formula, space group, system, functional, remark, result
AgCdGaTe3, Cc, -, r2SCAN+rVV10, -, volume per atom 31.6 Å³/atom
NiTe2, Pnnm, -, r2SCAN, -, lowest q = 0 optical phonon frequency ν_opt (minus sign if imaginary) 65.29 cm^-1
Mg2HgO3, R-3m, -, r2SCAN+rVV10, -, heat of formation -2.15 eV per atom
Zn2TiGeO6, R3, -, PBEsol, -, effective mass of electrons 1.57 m_e
cubic antiperovskite Mn3AgN, -, -, r2SCAN, -, bulk modulus K 133 GPa
ZrRuAl2, P4/mmm, -, r2SCAN, -, elastic constant C11 263 GPa; elastic constant C12 102 GPa; elastic constant C13 94.6 GPa; elastic constant C33 219 GPa; elastic constant C44 107 GPa; elastic constant C66 94.8 GPa
Sc2ZrTc, Cmcm, -, r2SCAN, -, shear elastic modulus 37 GPa; Young's modulus E 98 GPa
Ca2MgCu3Sn4, P-4m2, -, r2SCAN, -, heat of formation -0.33 eV per atom
In2Se3-tet/MoSe2 heterobilayer, -, -, r2SCAN+rVV10, -, E_bind 14.45 meV Å⁻²; interfacial distance 3.508 Å; interface dipole Δ -0.015 eV
Cu3O4, P21/c, (100) surface, r2SCAN, -, surface energy γ 0.90 J m⁻²
Na2UMoO6, P21/c, -, HSE06, -, size of the largest magnetic moment inside any molybdenum atomic sphere 1.02 μ_B; size of the largest magnetic moment inside any uranium atomic sphere 0.18 μ_B
Sr2B2O5(100)/CuGaS2(101) heterointerface, -, -, r2SCAN+rVV10 with HSE06 band edges, -, VBM of the film relative to the substrate -2.63 eV; CBM of the film relative to the substrate 1.36 eV
LaRhGe2, Cmcm, "(001) surface, thickness t = 6.5 Å", r2SCAN, -, avg. NN distance rNN 2.652 Å; slab thickness between the outermost nuclei 4.467 Å; min. internuclear distance 2.422 Å
Co2PdNb4Se12, C2/m, -, r2SCAN + SOC, "The undoped crystal's own electrons and holes change the coefficient by 10 μV/K or more up to 10²⁰ per cm³ at 300 K, up to 10²¹ at 600 K and up to 10²¹ at 900 K, and the second set's often at heavier doping and lower temperature too. Those values, of which some even have their sign reversed, hang on the overlap, and on giving electrons and holes the same relaxation time. r2SCAN can close a real gap", intrinsic S at T = 900 K (DOS scattering model) -70 μV K⁻¹
AgInCr4Se8, F-43m, "(110) surface, terminated by Cr over 2 Se, from the bulk band edges", HSE06, -, surface ionization potential (IP) 5.55 eV
In(101)/Te(10-10) stack, -, -, r2SCAN+rVV10, this method failed a lab check: work of separation, work of separation per unit area 0.646 J m⁻²